{"compound": "PbZrO3", "space_group": "Amm2", "system": "holes", "method": "r2SCAN + spin-orbit coupling", "highest power factor over relaxation time (300 K) [×10¹⁰ W/(m K² s)]": 15, "highest power factor over relaxation time (600 K) [×10¹⁰ W/(m K² s)]": 40, "highest power factor over relaxation time (900 K) [×10¹⁰ W/(m K² s)]": 64}
{"compound": "BaSiO3", "space_group": "C2/c", "system": "electrons", "method": "r2SCAN + spin-orbit coupling", "highest power factor over relaxation time (300 K) [×10¹⁰ W/(m K² s)]": 2.9, "highest power factor over relaxation time (600 K) [×10¹⁰ W/(m K² s)]": 7.9, "highest power factor over relaxation time (900 K) [×10¹⁰ W/(m K² s)]": 14}
{"compound": "Mg₆SiO₈", "space_group": "Fm-3m, no. 225", "system": "electron carriers", "method": "r2SCAN + spin-orbit coupling", "highest power factor over relaxation time (300 K) [×10¹⁰ W/(m K² s)]": 2.6, "highest power factor over relaxation time (600 K) [×10¹⁰ W/(m K² s)]": 7.3, "highest power factor over relaxation time (900 K) [×10¹⁰ W/(m K² s)]": 13}
{"compound": "KMgN₂H₃", "space_group": "Pnma, no. 62", "system": "holes in the valence band", "method": "HSE06 + spin-orbit coupling", "highest power factor over relaxation time (300 K) [×10¹⁰ W/(m K² s)]": 18, "highest power factor over relaxation time (600 K) [×10¹⁰ W/(m K² s)]": 25, "highest power factor over relaxation time (900 K) [×10¹⁰ W/(m K² s)]": 26}
{"compound": "Sn₂ZnBeAs₄", "space_group": "I-4, no. 82", "system": "electron carriers", "method": "HSE06 + spin-orbit coupling", "highest power factor over relaxation time (300 K) [×10¹⁰ W/(m K² s)]": 13, "highest power factor over relaxation time (600 K) [×10¹⁰ W/(m K² s)]": 49, "highest power factor over relaxation time (900 K) [×10¹⁰ W/(m K² s)]": 91}
{"compound": "KSbF6", "space_group": "P42/mcm", "system": "holes", "method": "HSE06 + spin-orbit coupling", "remark": "The holes are so heavy that they may hop rather than move in bands, which the calculation assumes", "highest power factor over relaxation time (300 K) [×10¹⁰ W/(m K² s)]": 8.8, "highest power factor over relaxation time (600 K) [×10¹⁰ W/(m K² s)]": 8.3, "highest power factor over relaxation time (900 K) [×10¹⁰ W/(m K² s)]": 8.1}
{"compound": "C₂H₄N₈O₂Rb₂", "space_group": "P2₁/c, no. 14", "system": "electron carriers", "method": "HSE06 + spin-orbit coupling", "remark": "The electrons are so heavy that they may hop rather than move in bands, which the calculation assumes", "highest power factor over relaxation time (300 K) [×10¹⁰ W/(m K² s)]": 5.9, "highest power factor over relaxation time (600 K) [×10¹⁰ W/(m K² s)]": 7.4, "highest power factor over relaxation time (900 K) [×10¹⁰ W/(m K² s)]": 7.1}
{"compound": "PbTeO3", "space_group": "P41", "system": "electrons", "method": "HSE06 + spin-orbit coupling", "highest power factor over relaxation time (300 K) [×10¹⁰ W/(m K² s)]": 9.8, "highest power factor over relaxation time (600 K) [×10¹⁰ W/(m K² s)]": 25, "highest power factor over relaxation time (900 K) [×10¹⁰ W/(m K² s)]": 38}
{"compound": "Ti₇ZrBa₈O₂₄", "space_group": "I4mm, no. 107", "system": "electron carriers", "method": "r2SCAN + spin-orbit coupling", "highest power factor over relaxation time (300 K) [×10¹⁰ W/(m K² s)]": 7.0, "highest power factor over relaxation time (600 K) [×10¹⁰ W/(m K² s)]": 14, "highest power factor over relaxation time (900 K) [×10¹⁰ W/(m K² s)]": 21}
{"compound": "Ga₃Cs", "space_group": "I-4m2, no. 119", "system": "electron carriers", "method": "r2SCAN + spin-orbit coupling", "remark": "The undoped crystal's own electrons and holes change the coefficient by 10 μV/K or more up to 10¹⁹ per cm³ at 600 K and up to 10²⁰ at 900 K, and the second set's often at heavier doping and lower temperature too. Those values, of which some even have their sign reversed, hang on the gap, and on giving electrons and holes the same relaxation time. r2SCAN usually makes a gap too narrow. HSE06 gives these bands a gap of 0.43 eV", "highest power factor over relaxation time (300 K) [×10¹⁰ W/(m K² s)]": 9.9, "highest power factor over relaxation time (600 K) [×10¹⁰ W/(m K² s)]": 27, "highest power factor over relaxation time (900 K) [×10¹⁰ W/(m K² s)]": 51}
{"compound": "Ba₂GeTe₂Se₂", "space_group": "P2₁/m, no. 11", "system": "electron carriers", "method": "HSE06 + spin-orbit coupling", "highest power factor over relaxation time (300 K) [×10¹⁰ W/(m K² s)]": 8.7, "highest power factor over relaxation time (600 K) [×10¹⁰ W/(m K² s)]": 17, "highest power factor over relaxation time (900 K) [×10¹⁰ W/(m K² s)]": 26}
{"compound": "Sr₂Ba₃Si₂N₆", "space_group": "C2/c, no. 15", "system": "electron carriers", "method": "HSE06 + spin-orbit coupling", "highest power factor over relaxation time (300 K) [×10¹⁰ W/(m K² s)]": 2.8, "highest power factor over relaxation time (600 K) [×10¹⁰ W/(m K² s)]": 6.7}
{"compound": "LiSr2Si3", "space_group": "Fddd", "system": "electrons", "method": "r2SCAN + spin-orbit coupling", "remark": "The undoped crystal's own electrons and holes change the coefficient by 10 μV/K or more up to 10²⁰ per cm³ at 300 K, up to 10²⁰ at 600 K and up to 10²¹ at 900 K, and the second set's often at heavier doping and lower temperature too. Those values, of which some even have their sign reversed, hang on the gap, and on giving electrons and holes the same relaxation time. r2SCAN usually makes a gap too narrow. HSE06 gives these bands no gap", "highest power factor over relaxation time (with a coefficient of at least 100 microvolt per K, 300 K) [×10¹⁰ W/(m K² s)]": 12}
{"compound": "Zn3Al2S6", "space_group": "R3", "system": "electrons", "method": "r2SCAN + spin-orbit coupling", "highest power factor over relaxation time (300 K) [×10¹⁰ W/(m K² s)]": 12, "highest power factor over relaxation time (600 K) [×10¹⁰ W/(m K² s)]": 32, "highest power factor over relaxation time (900 K) [×10¹⁰ W/(m K² s)]": 48}
{"compound": "SnBe₂SiAs₄", "space_group": "I-4, no. 82", "system": "electron carriers", "method": "r2SCAN + spin-orbit coupling", "remark": "The undoped crystal's own electrons and holes change the coefficient by 10 μV/K or more up to 10¹⁸ per cm³ at 900 K, and the second set's often at heavier doping and lower temperature too. Those values hang on the gap, and on giving electrons and holes the same relaxation time. r2SCAN usually makes a gap too narrow. HSE06 gives these bands a gap of 1.20 eV", "highest power factor over relaxation time (300 K) [×10¹⁰ W/(m K² s)]": 7.3, "highest power factor over relaxation time (600 K) [×10¹⁰ W/(m K² s)]": 30, "highest power factor over relaxation time (900 K) [×10¹⁰ W/(m K² s)]": 61}
{"compound": "Mg₃AsN", "space_group": "P4/mbm, no. 127", "system": "holes in the valence band", "method": "HSE06 + spin-orbit coupling", "highest power factor over relaxation time (300 K) [×10¹⁰ W/(m K² s)]": 5.1, "highest power factor over relaxation time (600 K) [×10¹⁰ W/(m K² s)]": 21, "highest power factor over relaxation time (900 K) [×10¹⁰ W/(m K² s)]": 49}